Calculated properties

With r2SCAN, we obtain for LaTc₂Ge₂ (C2/m, No. 12) a unit cell volume (Z = 4) of 387.2 Å³ and a volume per atom of 19.36 Å³.
Calculations on Ba4In2O7 (Cmcm) with r2SCAN+rVV10 yield a unit-cell volume (52 atoms) of 970.8 Å³.
With PBE, we obtain for w-BN (P6₃mc, No. 186) a unit cell volume of 24.08 Å³ and a number of atoms in the cell of 4.
Calculations on CoFe (Cmmm, No. 65) with rSCAN yield a cell volume of 45.03 Å³ and a number of formula units Z of 2.
With rVV10, we obtain for TiMnS₄ (C2/m, No. 12) a unit cell volume (12 atoms) of 226.2 Å³.
With PET-MAD-S 1.6 (machine-learned potential), we obtain for SbGaS₂Te (Imm2, No. 44) a unit cell volume (20 atoms) of 623.4 Å³ and a volume per atom of 31.17 Å³.
Calculations on GaSb with r2SCAN yield a unit cell volume of 230.8 Å³, a number of atoms in the cell of 8 and a volume per atom of 28.85 Å³.
Calculations on Ga₃PAs₂ (Imm2, No. 44) with PBE yield a volume of the unit cell (Z = 2) of 272.4 Å³.
Calculations on K₂CuSb (Cmcm, No. 63) with HSEsol yield a unit-cell volume (16 atoms) of 508.6 Å³.
Calculations on LuBi₂O₄Cl (P4/mmm, No. 123) with PET-OMAD-S (machine-learned potential) yield a volume of the unit cell (8 atoms) of 130.8 Å³.
With SevenNet-l3i5 (machine-learned potential), we obtain for Ni₂CuAl (P4/mmm, No. 123) a conventional cell volume (Z = 1) of 45.90 Å³.
Calculations on Na₂HgO₂ (I4/mmm, No. 139) with MACE-MPA-0 (machine-learned potential) yield a volume of the conventional unit cell (10 atoms) of 163.6 Å³ and a volume per atom of 16.36 Å³.